Calculated properties

TiWS<sub>3</sub>Te (P3m1, #156) was studied in LDA, where its net magnetic moment equals 0.00 μB/atom.
Within r2SCAN+rVV10, the (11-20) face of CdHg<sub>4</sub>Te<sub>5</sub> (P3m1, #156) (CdHg4Te5-terminated, with CdHg4Te5 beneath) is found to have an outer atoms move out from slab middle (Hg) of -0.60 Å, an outer atoms move out from slab middle (Cd) of -0.61 Å and an outer atoms move out from slab middle (Te) of 0.19 Å.
Within HSE06, Sn<sub>2</sub>Si<sub>3</sub>C<sub>4</sub>Ge (I-4m2, #119) is found to have a formation energy of 0.44 eV/atom.
Within PBEsol, Hf2RuAl3 (P63/mmc) (+3.6% uniaxial strain along [11-20]) is found to have a density of states within about 0.4 eV of the Fermi level of 0.772 states/eV per atom, an energy relative to the unstrained cell of 12.43 meV/atom and a uniaxial stress, positive in tension of 6.629 GPa.
ReKCsBr<sub>6</sub> (F-43m, #216) was studied in HSE06 (remark: not the ground state), where its net magnetic moment equals 0.33 μB/atom.
Within PBEsol+DMFT at 600 K, Ti3CO2 (Fddd) is found to have a magnetic ions' share of the states at the poorer edge of the gap by DMFT, taken as 0 if there is no gap or a wide band sets it of 0.00 %.
Within r²SCAN, VFeMg<sub>6</sub>O<sub>8</sub> (Cmmm, #65) is found to have a Curie Weiss temperature of -332 K.
Hydrogen at an interstitial site in Ca<sub>3</sub>Ge<sub>2</sub>As<sub>4</sub> (P2<sub>1</sub>/c, #14) (in the growth that favours it most) was studied in r2SCAN with HSE06 band edges (remark: further charges may be stable), where its formation energy with Fermi level at valence band top (charge +1) equals 0.77 eV and its formation energy with Fermi level at valence band top (charge -1) equals 2.48 eV.
Within PBEsol, the (110) surface of Ti4Rh5Al (P4/mmm) (4.1 Å film) is found to have a work function of 4.39 eV.
MoMg<sub>3</sub>N<sub>4</sub> (Pmn2<sub>1</sub>, #31) was studied in Kwant, on bands from HSE06 with spin-orbit coupling (remark: or less), where its tunnelling current at a reverse bias of 0.3 V equals -6 log₁₀ of A/cm².
Within PBEsol, the (100) face of orthorhombic CrEuO<sub>3</sub> (8.1 Å film) (remark: not the ground state) is found to have a work function of 4.27 eV.
Within HSE06+BSE, V<sub>2</sub>ScYO<sub>8</sub> (I-4m2, #119) is found to have a binding energy of the lowest direct exciton of 0.812 eV and a refractive index at 589 nm with excitons of 2.232.
Within PBEsol, the (001) face of AlLaGe<sub>2</sub> (Cmcm, #63) (4.7 Å film) is found to have a work function of 4.04 eV.
Within r2SCAN+rVV10, Cmcm Pd3S(111) on F-43m CdS(100) is found to have a shortest distance across of 2.32 Å and an interface dipole of 0.09 eV.
ZnMnSc<sub>4</sub> (P-1, #2) was studied in r²SCAN, where its cohesive energy equals 3.58 eV/atom and its density equals 3.96 g/cm³.
CuLaBaTeS<sub>2</sub> (Cmcm, #63) was studied in HSE06+SOC, where its undoped Seebeck coefficient (900 K) equals -76 μV/K.
Sr3Co2Ga3 (C2/m) was studied in r²SCAN, where its plasma frequency equals 2.90 eV, its rms Fermi velocity equals 3.58 ×10⁵ m/s, its resistivity times mean free path equals 23.6 ×10⁻¹⁶ Ω m², its lowest plasma frequency equals 1.97 eV, its highest plasma frequency equals 3.98 eV and its resistivity times mean free path along best axis equals 14.6 ×10⁻¹⁶ Ω m².
Within r2SCAN+rVV10, BaTiO<sub>3</sub>(100) [P4mm] (distorted by relaxation) grown on WC(10-10) [P-6m2] (remark: an idealized interface; this method failed its lab check) is found to have an inverse interface capacitance with frozen ions of -0.4 m²/F and an added equivalent oxide thickness with frozen ions of -0.1 Å.
Mo<sub>3</sub>Fe<sub>2</sub>AgO<sub>12</sub> (P-1, #2) was studied in r2SCAN+U, where its field gradient Vzz (Ag) equals 5.95 ×10²¹ V/m² and its field gradient's asymmetry (Ag) equals 0.63.
AuLiI<sub>2</sub> (R-3m, #166) was studied in r2SCAN+rVV10, where its hole mass (in the ab plane) equals 1.1 m_e and its hole mass (along c) equals 0.96 m_e.
Within r²SCAN, ZnRhSc (Cmcm, #63) is found to have an interband ε2 (3 eV) of 16 and an interband ε2 (5 eV) of 9.1.
Within r2SCAN+U, CoTeO<sub>3</sub> (cobalt tellurite) (Pnma, #62) is found to have a field gradient Vzz (Co) of -8.20 ×10²¹ V/m², a field gradient's asymmetry (Co) of 0.99, a quadrupole coupling size (Co) of 83.3 MHz, a highest NQR line (Co) of 16.0 MHz, a field gradient Vzz (Te) of -44.1 ×10²¹ V/m² and a field gradient's asymmetry (Te) of 0.21.
FePdS2 (P-6m2) (at 8 GPa) was studied in HSE06 (remark: doubtful), where its volume equals 15.2 Å³/atom.
Within r²SCAN, the (211) surface of Al2Hf2O7 (Fd-3m) (remark: perhaps lowered by a distortion) is found to have a surface energy of 1.42 J/m2.